First-principles data

Crystal & System & Theory & Remark & Result \\
\hline
zinc-blende ZnS & vacancy–H complex (V(S)–Hᵢ) & HSE & - & complex binding energy (positive means attraction) for Fermi energy at the valence band edge -0.69 eV; complex binding energy (positive means attraction) for Fermi energy at mid-gap 2.06 eV; complex binding energy (positive means attraction) for Fermi energy at the conduction band edge 0.89 eV; complex binding energy (positive means attraction) for neutral pair from neutral constituents 1.89 eV \\
c-boron nitride & Be–vacancy complex (Be(B)–V(B)) & HSE & Be_B–v_B can rearrange into a lower defect & complex binding energy (positive means attraction) for Fermi energy at the valence band edge 0.64 eV; complex binding energy (positive means attraction) for Fermi energy at mid-gap -0.61 eV; complex binding energy (positive means attraction) for neutral pair from neutral constituents 0.89 eV \\